Simulation summary

| crystal | space group | functional | result |
|---|---|---|---|
| LaPd2SnP | P4/nmm | r2SCAN | mean Bader charge on lanthanum atoms 1.63 e; mean Bader charge on palladium atoms -0.57 e; mean Bader charge on tin atoms 0.16 e; mean Bader charge on phosphorus atoms -0.65 e |
| RbGa3(SeO3)2F6 | P63mc, No. 186 | r2SCAN | mean Bader charge on rubidium atoms 0.93 e; mean Bader charge on gallium atoms 2.16 e; mean Bader charge on selenium atoms 2.16 e; mean Bader charge on oxygen atoms -1.17 e; mean Bader charge on fluorine atoms -0.78 e |
| nickel iridium telluride (NiIrTe4) | P2/m, No. 10 | r2SCAN+rVV10 | mean Bader charge on nickel atoms 0.07 e; mean Bader charge on iridium atoms -0.40 e; mean Bader charge on tellurium atoms 0.08 e |
| cerium europium tantalum oxide (CeEu2TaO6) | P21/c, No. 14 | r2SCAN+U | mean Bader charge on cerium atoms 2.04 e; mean Bader charge on europium atoms 1.62 e; mean Bader charge on tantalum atoms 2.96 e; mean Bader charge on oxygen atoms -1.38 e |